Computed values

crystal, symmetry, system, theory, remark, result
monoclinic La2Mo2C3, C2/m, "+3% biaxial strain in the (100) plane, other dimensions held", PBEsol+DMFT, -, max. long-lived d moment (PM state) 0.112 μ_B; instantaneous d-shell moment (maximum over sites) 1.745 μ_B; quasiparticle mass renormalization 1.066
tetragonal NbAs, I4_1md, -, PBEsol+DMFT, -, max. long-lived d moment (PM state) 0.000 μ_B; instantaneous d-shell moment (maximum over sites) 1.732 μ_B; quasiparticle mass renormalization 1.092
Ta5Fe, P4/mmm, +2.4% biaxial strain in the (100) plane, PBEsol+DMFT, -, max. long-lived d moment (PM state) 0.475 μ_B; instantaneous d-shell moment (maximum over sites) 1.837 μ_B; quasiparticle mass renormalization 1.201
tetragonal LuCoC2, P4/nmm, -, PBEsol+DMFT, -, max. long-lived d moment (PM state) 0.073 μ_B; instantaneous d-shell moment (maximum over sites) 1.425 μ_B; quasiparticle mass renormalization 1.179
tetragonal Zr3Rh2Cu, P4/mmm, -, PBEsol+DMFT, -, max. long-lived d moment (PM state) 0.086 μ_B; instantaneous d-shell moment (maximum over sites) 1.233 μ_B; quasiparticle mass renormalization 1.034
hexagonal TaMnB4, P6/mmm, -, PBEsol+DMFT, -, max. long-lived d moment (PM state) 2.067 μ_B; instantaneous d-shell moment (maximum over sites) 2.660 μ_B
orthorhombic Mn3Pt2Ni5, Pmmm, "(110) facet, 4.2 Å film", PBEsol+DMFT, -, max. long-lived d moment (PM state) 3.965 μ_B; instantaneous d-shell moment (maximum over sites) 4.050 μ_B
tetragonal Hf3ZrRh2, P4mm, -, PBEsol+DMFT, -, max. long-lived d moment (PM state) 0.087 μ_B; instantaneous d-shell moment (maximum over sites) 1.226 μ_B; quasiparticle mass renormalization 1.049
hexagonal Hf3Pt2CoAl3, P-62m, -, PBEsol+DMFT, -, max. long-lived d moment (PM state) 0.162 μ_B; instantaneous d-shell moment (maximum over sites) 1.368 μ_B; quasiparticle mass renormalization 1.088
tetragonal PdNi4, I4/m, "(110) facet, 8.0 Å film", PBEsol+DMFT, -, max. long-lived d moment (PM state) 0.876 μ_B; instantaneous d-shell moment (maximum over sites) 1.042 μ_B
cubic Ti3GaB, Pm-3m, -, PBEsol+DMFT, -, max. long-lived d moment (PM state) 0.131 μ_B; instantaneous d-shell moment (maximum over sites) 1.600 μ_B; quasiparticle mass renormalization 1.197
hexagonal CrTe2, P6_3/mmc, -, PBEsol+DMFT, not the ground state, max. long-lived d moment (PM state) 0.548 μ_B; instantaneous d-shell moment (maximum over sites) 2.250 μ_B
Heusler MnFe2Si, -, +1.5% uniaxial strain along [001], PBEsol+DMFT, -, max. long-lived d moment (PM state) 2.652 μ_B; instantaneous d-shell moment (maximum over sites) 3.002 μ_B
cubic LiZrRhPb, F-43m, -, PBEsol+DMFT, -, max. long-lived d moment (PM state) 0.024 μ_B; instantaneous d-shell moment (maximum over sites) 1.185 μ_B
orthorhombic Co6Li2CdSi3, Cmmm, -, PBEsol+DMFT, -, max. long-lived d moment (PM state) 0.162 μ_B; instantaneous d-shell moment (maximum over sites) 1.331 μ_B; quasiparticle mass renormalization 1.455
WRuN2, P3m1, -, PBEsol+DMFT, -, max. long-lived d moment (PM state) 0.105 μ_B; instantaneous d-shell moment (maximum over sites) 1.570 μ_B; quasiparticle mass renormalization 1.080
NiRhPdGa, F-43m, -, PBEsol+DMFT, -, max. long-lived d moment (PM state) 0.751 μ_B; instantaneous d-shell moment (maximum over sites) 1.167 μ_B
CuPd5, R32, -, PBEsol+DMFT, -, max. long-lived d moment (PM state) 0.125 μ_B; instantaneous d-shell moment (maximum over sites) 0.701 μ_B; quasiparticle mass renormalization 1.207
trigonal Zr4V2C3N3, P3m1, "Co at the vanadium position (next to 6 N), 1 in 6", PBEsol+DMFT, -, max. long-lived d moment (PM state) 1.836 μ_B; instantaneous d-shell moment (maximum over sites) 2.018 μ_B
rhombohedral CaPdCl6, R-3m, -, PBEsol+DMFT, -, max. long-lived d moment (PM state) 0.000 μ_B; instantaneous d-shell moment (maximum over sites) 1.062 μ_B
monoclinic NaCrTiS4, Cm, at 2.5 GPa, PBEsol+DMFT, -, max. long-lived d moment (PM state) 3.017 μ_B; instantaneous d-shell moment (maximum over sites) 3.256 μ_B